First-principles data

We ran r2SCAN+rVV10 on C2H6O6S2Zn [Cc] and found that its ΔE_hull is 247 meV atom⁻¹, its E_coh is 4.00 eV atom⁻¹ and its volumetric mass density is 2.47 g/cc.